Formula & Space group & Theory & Cell volume per atom [Å^3/atom] \\
\hline
CrMn2Na2S6 & C2/m & r²SCAN & 19.4 \\
InYCl6 & C2/c & vdW-DF-cx & 28.2 \\
LiUI4 & C2/m & r²SCAN+rVV10 & 38.9 \\
YLaRb2Se4 & P2/m & r²SCAN+rVV10 & 31.9 \\